Calculations on ZrPtSn [F-43m] with r²SCAN shifted to the HSE06 gap yield an α$_{dir}$(589 nm) of 0.00 per μm and a η$_{max}$ of an ideal 0.5 μm thick solar cell (direct transitions only) of 10.1 %. Calculations on Ca$_{3}$Al$_{2}$(SeO$_{3}$)$_{6}$ [R$\bar{3}$c] with DFT-r2SCAN yield a computed direct band gap of 4.38 eV. With DFT-r2SCAN, we obtain for Ti$_{2}$V$_{2}$W$_{2}$Zn [I4/mmm] a ρ$_{ph}$(300 K) along the best-conducting direction (r2SCAN) of 30.58 micro-ohm cm, a resistivity anisotropy ρ$_{max}$/ρ$_{min}$ (r2SCAN) of 7.41, a phonon-limited resistivity at 77 K from the Ziman formula (r2SCAN) of 6.08 micro-ohm cm, a phonon-limited (1/ρ)(dρ/dT) at T = 300 K from r2SCAN of 0.371 % per K, a Drude relaxation time at 300 K (r2SCAN) of 5.9 fs and an unscreened plasma frequency ω$_{p}$ from the r²SCAN functional of 4.39 eV. With DFT-r2SCAN, we obtain for ScZr2Ni4Ge2Si2 [Immm] an E$_{form}$ of -0.9 eV atom⁻¹. Calculations on MoO$_{3}$ [Cmcm] (under uniaxial strain of +1% in the [010] direction) with BEEF-vdW (remark: doubtful: it relaxed to a cell whose proportions differ from the given one's by over 8%) yield a computed energy gap of 0.1 eV. In the lab, unstrained MoO3 (Pnma) shows a band gap of 2.9 eV. Calculations on a Bi$_{2}$Se$_{3}$/phosphorene van der Waals heterostructure with HSE06 with r²SCAN's spin-orbit shift (remark: unreliable, as it has next to no gap) yield a computed energy gap of phosphorene of 1.55 eV. With r²SCAN+rVV10 with HSE06 band edges, we obtain for Ag$_{2}$BaGeS$_{4}$(001) (I$\bar{4}$2m)/Ca$_{2}$Sn(100) (Pnma) a VBO (Ag$_{2}$BaGeS$_{4}$ − Ca$_{2}$Sn) of -1.78 eV and a CBO (Ag$_{2}$BaGeS$_{4}$ − Ca$_{2}$Sn) of -0.53 eV. Calculations on the Ag(110) (Fm$\bar{3}$m)/Sb$_{2}$Se$_{3}$(100) (Pnma) contact with r²SCAN+rVV10 with HSE06 band edges (remark: this method failed a lab check: a barrier's change between two metals on one substrate) yield an E$_{c}$ − E$_{F}$ at the interface of 0.22 eV and an E$_{F}$ − E$_{v}$ at the interface of 1.12 eV.